Computed values

At the the bands' velocities (r2SCAN, with PBEsol's spin-orbit correction) level, PtBe2 in Fddd, orthorhombic shows a plasma energy in r2SCAN, with any correction for spin-orbit coupling of 3.37 eV.
According to r2SCAN, BaAg2SiS4 in I222, orthorhombic (remark: signs depend on the cell's orientation) has a piezoelectric stress coefficient (e14) of 0.02 C/m², a piezoelectric stress coefficient (e25) of -0.19 C/m² and a piezoelectric stress coefficient (e36) of 0.06 C/m².